Calculated properties

SrCa3Te4 (Cmmm), Mn on Ca's site, site 2b at 0.5 0 0, in the growth that favours it most by r²SCAN+rVV10 with HSE06 band edges -> formation energy at the VBM for charge state -1 2.91 eV